Calculated properties

KLaCrO4 (Cmme) was studied in PBE+U, where its volume of the conventional unit cell equals 396.5 Å³, its number of formula units Z equals 4 and its volume per atom equals 14.16 Å³.
RbRhTe₂ (P3̄m1, no. 164) was studied in r2SCAN+rVV10, where its volume of the conventional unit cell equals 116.8 Å³ and its number of atoms in the cell equals 4.
Within EAM (force field), TaPd₃ (P6₃/mmc, no. 194) is found to have a unit cell volume of 125.6 Å³, a number of atoms in the cell of 8 and a volume per atom of 15.70 Å³.
Ca₂InNi₂ (Immm, no. 71) was studied in vdW-DF-cx, where its cell volume V equals 203.4 Å³, its number of atoms in the cell equals 10 and its volume per atom equals 20.34 Å³.
Tb₂OSeF₂ (P6₃/m, no. 176) was studied in r2SCAN meta-GGA, where its conventional cell volume (36 atoms) equals 578.9 Å³ and its volume per atom equals 16.08 Å³.
Within DFT (PBEsol), Zr₁₂AlGaO₂ (R3̄, no. 148) is found to have a cell volume (hexagonal axes) of 916.3 Å³, a number of atoms in the cell of 48 and a volume per atom of 19.09 Å³.
Within r2SCAN meta-GGA, SnTaS₂ (P6₃/mmc, no. 194) is found to have a volume of the conventional unit cell (Z = 2) of 168.2 Å³ and a volume per atom of 21.03 Å³.
K4CdBi2 (R-3m) was studied in WC, where its unit cell volume (hexagonal axes) equals 957.1 Å³ and its number of formula units Z equals 3.
Rb₈Sb₂O₉ (P1̄, no. 2) was studied in r2SCAN meta-GGA, where its volume of the conventional unit cell (Z = 1) equals 446.3 Å³.
Within SevenNet-l3i5 (machine-learned potential), Mo3Co3Ag2 (Pmm2) is found to have a unit cell volume of 116.0 Å³ and a number of atoms in the cell of 8.
BaGaAlTe₄ (P4/nbm, no. 125) was studied in BEEF-vdW, where its volume of the unit cell equals 516.6 Å³ and its number of atoms in the cell equals 14.
CaLa₃Fe₄C₄ (I4mm, no. 107) was studied in DFT (PBEsol), where its unit-cell volume (24 atoms) equals 390.8 Å³ and its volume per atom equals 16.28 Å³.
NbSiC₂ (P3m1, no. 156) was studied in PET-OMat-S (machine-learned potential), where its unit cell volume equals 99.57 Å³ and its number of formula units Z equals 2.
ordered Hg₀.₇₅Zn₀.₂₅Se (I4̄2m, no. 121) was studied in HSE06 hybrid DFT, where its cell volume V equals 443.0 Å³ and its number of atoms in the cell equals 16.
Bi₂O₂Te (I4/mmm, no. 139) was studied in r2SCAN meta-GGA, where its unit cell volume (10 atoms) equals 203.5 Å³.
Within r2SCAN meta-GGA, PbO (P213) is found to have a cell volume (Z = 4) of 158.0 Å³ and a volume per atom of 19.75 Å³.
Hg₂B (P3̄m1, no. 164) was studied in r2SCAN meta-GGA, where its unit cell volume (6 atoms) equals 114.2 Å³.
β-TeO₃ was studied in DFT (PBEsol), where its unit cell volume (hexagonal axes) equals 276.6 Å³ and its number of atoms in the cell equals 24.
Y2STeH2 (P-3m1) was studied in DFT (PBEsol), where its unit cell volume (6 atoms) equals 99.17 Å³.
Within DFT-LDA, CuAu-I ordered In₀.₅Ga₀.₅As (P4̄m2, no. 115) is found to have a unit-cell volume of 98.88 Å³, a number of atoms in the cell of 4 and a volume per atom of 24.72 Å³.
LaRu2Al2B (P4/mmm) was studied in r2SCAN meta-GGA, where its unit cell volume equals 100.7 Å³ and its number of formula units Z equals 1.
Within DFT-LDA, alpha′-Ga₂S₃ (Cc, no. 9) is found to have a unit cell volume of 409.9 Å³ and a number of formula units Z of 4.
ordered Ta₃W₀.₅Mo₀.₅ (I4/mmm, no. 139) was studied in DFT (PBEsol), where its cell volume V (16 atoms) equals 272.5 Å³ and its volume per atom equals 17.03 Å³.
InAl₃BP₅ (R3m, no. 160) was studied in GFN1-xTB (tight binding), where its unit cell volume (hexagonal axes, Z = 3) equals 616.1 Å³ and its volume per atom equals 20.54 Å³.